When RbMgP (space group P4/nmm) is calculated with r²SCAN+rVV10, the rms displacement at 298 K (Rb, c) is 0.127 Å, the rms displacement at 298 K (Rb, perpendicular to c) is 0.135 Å, the rms displacement at 298 K (Mg, c) is 0.113 Å, the rms displacement at 298 K (Mg, perpendicular to c) is 0.095 Å, the rms displacement at 298 K (P, c) is 0.107 Å and the rms displacement at 298 K (P, perpendicular to c) is 0.092 Å. When CaCr2Se4 (space group P2/m) is calculated with DFT-r2SCAN, the rms displacement at 298 K (Se, a) is 0.085 Å, the rms displacement at 298 K (Se, b) is 0.084 Å and the rms displacement at 298 K (Se, c) is 0.091 Å. We ran DFT-r2SCAN on Sr3AgBiO6 (space group R-3c) and found that its rms displacement at 298 K (O, c) is 0.099 Å and its rms displacement at 298 K (O, perpendicular to c) is 0.104 Å. When KBa3NbO6 (space group R-3c) is calculated with DFT-r2SCAN, the rms displacement at 298 K (O, c) is 0.091 Å and the rms displacement at 298 K (O, perpendicular to c) is 0.097 Å.